When Li2CdAl (space group F-43m) is calculated with r2SCAN meta-GGA, the minimum ħω_p over polarizations is 6.89 eV, the ratio of the second-largest to the largest principal plasma energy is 1, the solar absorptance of a flat surface is 31 %, the light transmittance τ_v of a layer of thickness 10 nm under daylight illumination is 63 %, the −Re(ε)/Im(ε) at a wavelength of 250 nm is 2.01 and the reflectance (250 nm) is 74 %.
We ran r2SCAN+D4 on Y5N3F4 (space group R-3m) and found that its minimum ħω_p over polarizations is 0.81 eV, its ratio of the second-largest to the largest principal plasma energy is 1 and its solar absorptance of a flat surface is 53 %.
When LiZr4N5 (space group I4/m) is calculated with r2SCAN meta-GGA, the minimum ħω_p over polarizations is 4.34 eV, the ratio of the second-largest to the largest principal plasma energy is 0.71, the solar absorptance of a flat surface is 48 %, the light transmittance τ_v of a layer of thickness 10 nm under daylight illumination is 76 %, the −Re(ε)/Im(ε) at a wavelength of 633 nm is 0.73 and the reflectance (633 nm) is 52 %.
We ran r2SCAN meta-GGA on Sc2HfN3 (space group Immm) and found that its minimum ħω_p over polarizations is 5.66 eV, its ratio of the second-largest to the largest principal plasma energy is 0.98, its solar absorptance of a flat surface is 37 %, its light transmittance τ_v of a layer of thickness 10 nm under daylight illumination is 95 %, its −Re(ε)/Im(ε) at a wavelength of 633 nm is 2.71 and its reflectance (633 nm) is 71 %.
When TaNb2N4 (space group P4/mmm) (wavelength: 633, thickness: 10) is calculated with DFT (PBEsol), the minimum ħω_p over polarizations is 7.18 eV, the ratio of the second-largest to the largest principal plasma energy is 0.96, the reflectance (633 nm) is 45 %, the −Re(ε)/Im(ε) at a wavelength of 633 nm is 0.00, the lightness index L* is 78 and the a* (CIE 1976 L*a*b*) is -10.